{"compound": "Co3 Ga2 Sr1", "space_group": "P6/mmm", "method": "SevenNet-0 (machine-learned potential)", "conventional cell volume (Z = 1) [Å³]": 95.94}
{"compound": "F6 Hg1 Th1", "space_group": "P-6m2", "method": "DFT (r2SCAN)", "conventional cell volume (Z = 1) [Å³]": 105.0}
{"compound": "ordered LaGa0.5Al2.5", "space_group": "Amm2", "method": "DFT-PBEsol", "conventional cell volume [Å³]": 344.4, "number of atoms in the cell": 16}
{"compound": "Se2 Zr1", "space_group": "I4/m", "method": "r2SCAN+rVV10", "conventional cell volume (24 atoms) [Å³]": 724.1}
{"compound": "Cr1 Cu7", "space_group": "Fm-3m", "method": "DFT (r2SCAN)", "conventional cell volume (32 atoms) [Å³]": 382.6}
{"compound": "Ni1 Sb1 Sr1", "space_group": "C2/m", "method": "r2SCAN+rVV10", "conventional cell volume [Å³]": 300.6, "number of atoms in the cell": 12}
{"compound": "Cs5KAsI3", "space_group": "P21/m", "method": "DFT (r2SCAN)", "conventional cell volume [Å³]": 1148, "number of atoms in the cell": 20}
{"compound": "Ge1 Mn3 Nb2", "space_group": "R-3m", "method": "MACE-MPA-0 (machine-learned potential)", "conventional cell volume (hexagonal axes) [Å³]": 246.6, "number of formula units Z": 3, "volume per atom [Å³]": 13.70}
{"compound": "Ba1 Se1", "space_group": "P6_3/mmc", "method": "SevenNet-0 (machine-learned potential)", "conventional cell volume [Å³]": 151.0, "number of formula units Z": 2}
{"compound": "Br2 Cl1 Cs1 Pb1", "space_group": "P4/mmm", "method": "DFT-PBEsol", "conventional cell volume (Z = 1) [Å³]": 194.3}
{"compound": "hP12-WB2", "space_group": "P6_3/mmc", "method": "MACE-MPA-0 (machine-learned potential)", "conventional cell volume (Z = 4) [Å³]": 111.7}
{"compound": "Cs2HgAsBr6", "space_group": "Fm-3m", "method": "r2SCAN+rVV10", "conventional cell volume [Å³]": 1351, "number of atoms in the cell": 40}